Calculations on Ca₃SnSe₄ (R-3m) with r²SCAN+rVV10 yield a volume of the conventional unit cell (hexagonal axes, 24 atoms) of 630.5 Å³ and a volume per atom of 26.27 Å³.
Calculations on YMnSi (P4/nmm) with GGA-PBEsol yield a volume of the conventional unit cell (6 atoms) of 106.3 Å³.
With r²SCAN+D3(BJ)-ATM, we obtain for SiGe5N8 (Pm) a volume of the conventional unit cell of 166.9 Å³, a number of formula units Z of 1 and a volume per atom of 11.92 Å³.
With TM, we obtain for TiAsH (F-43m) a volume of the conventional unit cell (Z = 4) of 185.2 Å³.
With GGA-PBEsol, we obtain for rutile zinc fluoride (P4₂/mnm) a volume of the conventional unit cell (Z = 2) of 69.66 Å³.
Calculations on W₄STe₇ (Cm) with optB88-vdW yield a volume of the conventional unit cell (24 atoms) of 629.9 Å³.
With PET-MAD-S 1.6 (machine-learned potential), we obtain for Rb₂Au₂SeTe (Amm2) a volume of the conventional unit cell of 434.8 Å³ and a number of formula units Z of 2.
Calculations on MgGeSnS₃ (P3m1) with r²SCAN yield a volume of the conventional unit cell (Z = 1) of 124.5 Å³.
Calculations on SnGeSi₂O₈ (Cmmm) with GGA-PBE yield a volume of the conventional unit cell of 229.6 Å³ and a number of atoms in the cell of 24.
With GGA-PBEsol, we obtain for Zr₃C₂ (P-3m1) a volume of the conventional unit cell (Z = 1) of 76.39 Å³ and a volume per atom of 15.28 Å³.
Calculations on PON (phosphorus oxynitride) (P3₂) with r²SCAN yield a volume of the conventional unit cell of 100.6 Å³, a number of formula units Z of 3 and a volume per atom of 11.18 Å³.
Calculations on BaSrCa₂Li (P4/mmm) with GGA-PBEsol yield a volume of the conventional unit cell (Z = 1) of 226.2 Å³.
Calculations on TiRhNi₂ (P4/mmm) with GGA-PBEsol yield a volume of the conventional unit cell (Z = 1) of 48.53 Å³.
Calculations on Ge3Sb2O9 (P63/m) with r²SCAN+rVV10 yield a volume of the conventional unit cell (28 atoms) of 411.9 Å³ and a volume per atom of 14.71 Å³.
With r²SCAN, we obtain for Zr₂C (dizirconium carbide) (P-3m1) a volume of the conventional unit cell of 52.23 Å³ and a number of atoms in the cell of 3.
With r²SCAN, we obtain for Co₃Ga₂Al (P4/mmm) a volume of the conventional unit cell (6 atoms) of 69.24 Å³.
Calculations on Fe₄Ir₂GaSi (P-4m2) with r²SCAN yield a volume of the conventional unit cell (8 atoms) of 100.6 Å³.
Calculations on Ba2ScTaO6 (Pmm2) with GGA-PBE yield a volume of the conventional unit cell of 143.7 Å³ and a number of formula units Z of 1.
Calculations on Na2Mo4O13 (P-1) with r²SCAN yield a volume of the conventional unit cell (Z = 1) of 262.6 Å³.
With r²SCAN, we obtain for Cs₂Li₅P₂ (P-3m1) a volume of the conventional unit cell of 233.6 Å³ and a number of atoms in the cell of 9.
With MACE-MPA-0 (machine-learned potential), we obtain for TiNi₂ (Cmcm) a volume of the conventional unit cell of 149.0 Å³, a number of formula units Z of 4 and a volume per atom of 12.42 Å³.
With r²SCAN, we obtain for NaPuSiS4 (P-1) a volume of the conventional unit cell of 330.1 Å³ and a number of atoms in the cell of 14.
Calculations on Rb2CuTi2F12 (C2/m) with r²SCAN+U yield a volume of the conventional unit cell of 547.4 Å³ and a number of formula units Z of 2.
With r²SCAN, we obtain for In₆N₄PAs (P3m1) a volume of the conventional unit cell of 227.8 Å³ and a number of formula units Z of 1.
Calculations on pyrite-type silicon diphosphide with r²SCAN yield a volume of the conventional unit cell (Z = 4) of 187.7 Å³.
With PET-OMat-S (machine-learned potential), we obtain for CdSn₃S₃Te (Pmm2) a volume of the conventional unit cell (Z = 1) of 210.2 Å³.
With GGA-PBEsol, we obtain for PdNiGe (P4/nmm) a volume of the conventional unit cell (6 atoms) of 79.73 Å³.
Calculations on Mg2STe (I-42d) with GGA-PBEsol yield a volume of the conventional unit cell of 438.2 Å³ and a number of formula units Z of 4.
With r²SCAN, we obtain for antiperovskite Fe3SnC (Pm-3m) a volume of the conventional unit cell (Z = 1) of 60.65 Å³ and a volume per atom of 12.13 Å³.
Calculations on PbTi₂O₅ (Pmmn) with r²SCAN yield a volume of the conventional unit cell (16 atoms) of 220.0 Å³ and a volume per atom of 13.75 Å³.
With r²SCAN, we obtain for ReAlSi (Pnma) a volume of the conventional unit cell of 161.4 Å³ and a number of formula units Z of 4.
Calculations on Cu₂S (copper(I) sulfide) (R-3m) with PBEsol+D3(BJ) yield a volume of the conventional unit cell (hexagonal axes, Z = 6) of 309.2 Å³.